Simulation summary

CaYAu2 (Fm-3m) by DFT (r2SCAN) → volumetric mass density 9.45 g cm⁻³, energy above the lowest-energy combination of other phases 42 meV/atom, cohesive energy Ec 4.13 eV atom⁻¹, DOS(EF) 0.65 per eV per atom
RuRh (P-6m2) by DFT (r2SCAN) → volumetric mass density 12.46 g cm⁻³, cohesive energy Ec 5.84 eV atom⁻¹, DOS(EF) 1.05 per eV per atom
trigonal FeMnNaF6 (P321) by r²SCAN+U → volumetric mass density 3.50 g cm⁻³, energy above the lowest-energy combination of other phases -9 meV/atom
cubic RhLi7 (Fm-3m) by DFT (PBEsol) → volumetric mass density 2.06 g cm⁻³, DOS(EF) 0.40 per eV per atom